DFT results

Ag3 Cr1 (I4/mmm); DFT-HSE06; transverse speed of sound in a polycrystal 1.523 km/s; elastic Debye temperature 197.1 K
Ga2 Mg3 Se6 (R3); DFT-r2SCAN; powder d 12.0 pm/V; largest d with pump and harmonic polarised alike 16.1 pm/V; Miller ratio 0.158 pm/V